{"formula": "monoclinic InCdCsAs2", "sg": "C2/m", "xc": "r²SCAN with spin–orbit coupling", "valence spin splitting [meV]": 0.00, "valence spin splitting coefficient α [eV Å]": 0.00, "conduction spin splitting [meV]": 0.00, "conduction spin splitting coefficient α [eV Å]": 0.00}
{"formula": "orthorhombic AlAgNa2P2", "sg": "Ibam", "xc": "r²SCAN with spin–orbit coupling", "valence spin splitting [meV]": 0.00, "valence spin splitting coefficient α [eV Å]": 0.00, "conduction spin splitting [meV]": 0.00, "conduction spin splitting coefficient α [eV Å]": 0.00}